1. corundum-type Mg4Ta2O9: HSEsol unit cell volume 316.5 Å³, number of formula units Z 2
2. Ba2PtAg [Fm-3m]: DFT-r2SCAN unit cell volume (16 atoms) 482.2 Å³
3. NaGeCl3 [R3c]: DFT-r2SCAN unit cell volume (hexagonal axes) 895.0 Å³, number of formula units Z 6
4. δ-MoN [P63mc]: DFT-PBEsol unit cell volume 157.1 Å³, number of atoms in the cell 16, volume per atom 9.820 Å³
5. Co4Be17Al3 [I-42m]: DFT-r2SCAN unit cell volume 410.4 Å³, number of atoms in the cell 48
6. Ga2GeTe4 [C2/m]: DFT (LDA) unit cell volume (Z = 2) 375.2 Å³, volume per atom 26.80 Å³
7. BaSi(BO3)2 [R-3]: DFT-r2SCAN unit cell volume (hexagonal axes, 30 atoms) 330.9 Å³
8. NaAlP2S6 [C2]: r2SCAN+D3(BJ)-ATM unit cell volume (20 atoms) 416.8 Å³